{"formula": "hexagonal Ba3O", "sg": "P63/mcm", "xc": "DFT (r2SCAN)", "transparency bandwidth above the lowest plasmon energy [eV]": 0.00, "width of the energy window where the principal components of Re ε differ in sign [eV]": 0.00, "CIELAB chroma": 14, "CIE L*": 62, "CIE a*": 8, "b*": 12}